K₃Cu₃As₂ (R3̄m); r2SCAN meta-GGA; bulk modulus B: 28 GPa
Fm-3m Th(100) on P42/nmc HfO2(001); r2SCAN+rVV10 with HSE06 band edges (remark: this method failed a lab check: a barrier's change between two metals on one substrate); Φ_Bn: 1.36 eV; Φ_Bp: 4.94 eV